Calculated properties

When EuSrBr2F2 (space group No. 99) is calculated with r²SCAN+rVV10 shifted to the HSE06 gap, the absorption threshold for vertical transitions at α = 1 μm⁻¹ is 3.67 eV, the theoretical absorption onset energy minus bandgap is 0.27 eV, the absorption threshold for vertical transitions at α = 10 μm⁻¹ is 4.49 eV, the direct optical absorption coefficient α at λ = 589 nm is 0.00 per μm and the ideal solar cell efficiency for a 0.5 μm thick absorber with direct absorption only is 0.8 %.
We ran r²SCAN-L on InTa4C2As (space group No. 187) and found that its electronic density of states near the Fermi level (within about 0.4 eV) is 0.381 states/eV per atom.
When GaIn2YN4 (space group No. 25) is calculated with r²SCAN+rVV10, the volume is 14.9 Å3/atom.
When Pd2AuAl (space group P4/mmm) is calculated with r²SCAN, the volume is 15.1 Å3/atom.
We ran GGA-PBEsol on AlGaAg2Sr (space group No. 44) (constrained to the SrAg2GaSn lattice) and found that its theoretical band-gap energy is 0.00 eV.
We ran vdW-DF-C09 on MoNi3Co2 (space group P-6m2) and found that its net magnetic moment μ is 0.76 μB/atom.
We ran r²SCAN on AlGaTeO6 (space group No. 102) and found that its E_above_hull is 3 meV/atom, its cohesive energy E_c is 4.88 eV/atom, its density ρ is 5.92 g/cm³ and its formation enthalpy with spin-orbit coupling is -2.016 eV/atom.
We ran r²SCAN on an isolated Rh impurity in full-Heusler AlFeCo2 (remark: it replaces Co) and found that its dissolution enthalpy under solute-saturated conditions is 0.57 eV, its change in volume on solute incorporation is 5.1 Å³ per solute atom and its solute magnetic moment is 0.3 Bohr magnetons.